First-principles data

| Crystal | Symmetry | Functional | Remark | Result |
|---|---|---|---|---|
| Mn3Ni2Pt3 | Immm, #71 | DFT-r2SCAN | - | modulus of the Ni atomic spin moment with SO coupling 0.17 Bohr magnetons |
| Cu2SeCl2 | C2/c, #15 | DFT-r2SCAN | - | ε2 at 3 eV excluding the intraband (Drude) term 2.6; ε2 at 5 eV excluding the intraband (Drude) term 2.5 |
| Pt2MnGe | Cmcm, #63 | DFT-r2SCAN | - | N(EF) with SOC 0.26 per eV per atom |
| K3FeOs2O9 | P-3m1 | r2SCAN+U | - | ⟨q_Bader⟩(K) 0.84 e; ⟨q_Bader⟩(Fe) 1.93 e; ⟨q_Bader⟩(Os) 2.56 e; ⟨q_Bader⟩(O) -1.07 e |
| Y3Sc2Ga3O12 | Ia-3d | r2SCAN shifted to the HSE06 gap | - | direct-transition absorption onset at α = 10 × 10⁴ cm⁻¹ 7.03 eV; direct absorption coefficient at 589 nm 0.00 per μm; limiting efficiency of a 0.5-micrometre-thick solar cell based on the direct absorption spectrum 0.0 % |
| Mg4Zr3 | I4/mmm, #139 | DFT-r2SCAN | - | incompressibility 60 GPa |
| BaMg2Ga4Al | R-3m, #166 | DFT-r2SCAN | - | formation energy per atom -0.22 eV/atom |
| La2Ir2Al | Immm, #71 | DFT-r2SCAN | - | first-neighbor distance r(Ir–Al) 2.57 Å; first-neighbor distance r(La–Ir) 3.11 Å |
| Sr5OSe4 | I4, #79 | r2SCAN+rVV10 | - | ΔE_hull 109 meV per atom; cohesive energy per atom 4.75 eV/atom; ρ_calc 4.58 g/cm3 |
| KNa2Pb3Mg3In3Se12 (010) | P2/m, #10 | DFT-r2SCAN | - | surface energy σ 0.42 J m-2 |
| V4O5F7 | P1, #1 | DFT-HSE06 | - | calculated direct band gap 2.69 eV |
| Ba2MgP2 | Ibam, #72 | r2SCAN+rVV10 and r2SCAN | - | frequency of the most intense IR-active phonon 273 cm⁻¹; IR intensity of the most intense mode 686 km/mol; sum of infrared (IR) band intensities 2853 km/mol; highest infrared-active longitudinal optical mode frequency 343 cm⁻¹ |
| YAg6Ga2 | P4/mmm, #123 | DFT-r2SCAN | - | volume per atom 18.6 Å3/atom |
| CuPtRhS4 | Imma, #74 | r2SCAN+SOC | The undoped crystal's own electrons and holes change the coefficient by 10 μV/K or more up to 10¹⁹ per cm³ at 600 K and up to 10²⁰ at 900 K, and the second set's often at heavier doping and lower temperature too. Those values, of which some even have their sign reversed, hang on the gap, and on giving electrons and holes the same relaxation time. r2SCAN usually makes a gap too narrow. HSE06 gives these bands a gap of 1.32 eV | Seebeck coefficient α at 600 K without doping -434 uV/K; Seebeck coefficient α at 900 K without doping -319 uV/K |
| Zn2Ga3Ge5 | P-3m1, #164 | DFT-r2SCAN | - | formation energy per atom 0.02 eV/atom |
| SbI3Br2Cl6 | P-1, #2 | r2SCAN+rVV10 shifted to the HSE06 gap | - | index of refraction at 32° to the b-axis for a wavelength of 589 nm 1.87; refractive index at 589 nm at 21° to the c axis 2.58; refractive index at 589 nm in a direction 30° from the a axis 2.74 |